Calculated properties

With r2SCAN, we obtain for vacancy-mediated Y self-diffusion in orthorhombic YF3 (triply negative) (remark: In 64 sites r2SCAN's value is 2.99 eV, so it may not be converged with the cell's size; not checked against measurements) a migration barrier (one hop, over the second shortest distance, 3.85 Å) of 2.79 eV.
With r2SCAN, we obtain for Cr diffusing interstitially in diamond-cubic Ge in Fd-3m, #227 (singly positive, unpaired electrons: 5) a migration barrier (in all three dimensions) of 0.41 eV.
Calculations on Cr diffusing interstitially in hexagonal BN in P63/mmc, #194 (singly positive, unpaired electrons: 5) with r2SCAN yield a migration barrier (within the (0 0 1) plane) of 0.12 eV.
Calculations on Br diffusing interstitially in zinc-blende ZnTe (singly negative) with RPA+ on r²SCAN's orbitals (remark: this method missed its lab check) yield a migration barrier (in all three dimensions) of 0.87 eV.
Calculations on Mg diffusing interstitially in diamond-cubic C (doubly positive) with CCSD(T) embedded in RPA+ yield a migration barrier (in all three dimensions) of 2.12 eV.
Calculations on Ca diffusing interstitially in wurtzite ZnO in P63mc, #186 (doubly positive) with r2SCAN (remark: In r2SCAN a form with the displaced host atom further from the guest, or the host further rearranged, lies up to 0.3 eV below the lowest compact form) yield a migration barrier (within the (0 0 1) plane) of 0.43 eV and a upper bound on the migration barrier (in all three dimensions) of 0.89 eV.
With r2SCAN, we obtain for N diffusing interstitially in cuprite Cu2O (singly positive, unpaired electrons: 2) (remark: this method missed its lab check) a migration barrier (in all three dimensions) of 1.11 eV.
Calculations on C diffusing interstitially in fluorite-type CoSi2 in Fm-3m, #225 with r2SCAN (remark: The final single points moved r2SCAN's barrier by -0.31 eV, so it depends on the k-points, or on which electronic state a run finds; In r2SCAN a form with the displaced host atom further from the guest, or the host further rearranged, lies up to 0.5 eV below the lowest compact form) yield a migration barrier (at least along [0 1 1]) of 1.12 eV.
Experiment gives Ti (β, Im-3m) an activation energy of diffusion of 3.0138 eV (for Nb, above about 1200 C, radioactive tracer). Calculations on diffusion of the Nb_{Ti}-V_{Ti} complex in hcp Ti in P63/mmc, #194 with r2SCAN yield a migration barrier (within the (0 0 1) plane) of 0.53 eV, a top of the highest hop in which the guest moves of 0.29 eV, a upper bound on the migration barrier (in all three dimensions) of 0.55 eV, an activation energy of diffusion of 2.76 eV, a vacancy formation energy of 2.34 eV and a solute-vacancy binding energy (positive if they attract) of 0.12 eV.
With r2SCAN, we obtain for Pt diffusing interstitially in ordered zinc-blende InGaAs2 (net charge 0) a migration barrier (in all three dimensions) of 0.67 eV.
Calculations on Ca diffusing interstitially in zinc-blende GaSb in F-43m, #216 (doubly positive) with HSE06 yield a migration barrier (in all three dimensions) of 1.50 eV.
Calculations on Au diffusing interstitially in 3C-SiC (singly positive) with RPA+ on r²SCAN's orbitals (remark: this method missed its lab check) yield a migration barrier (in all three dimensions) of 1.69 eV.